Simulation summary

PrPd2Hg4Tl3 in I-4m2 by a learned potential, quasi-harmonic to first order, on a structure that the potential relaxed and DFT didn't => direction-averaged linear CTE at 300 K (MLIP) 19.2 10⁻⁶/K, Grüneisen γ (300 K, ML potential) 2.31, (∂P/∂T)_V at 300 K from a machine-learned interatomic potential 4.08 MPa/K, lattice thermal expansion coefficient (1/a)(da/dT) at 300 K with an ML potential 20.9 10⁻⁶/K, coefficient of thermal expansion in the b direction at 300 K calculated with a machine learning interatomic potential 20.9 10⁻⁶/K, thermal expansion coefficient along the c axis at 300 K from a machine-learned potential 15.9 10⁻⁶/K